Computed values

We ran DFT-r2SCAN on monoclinic N₆PuSm₂Sr₃ (C2/m) and found that its local magnetic moment on Pu excluding 4f moments is 2.43 μB.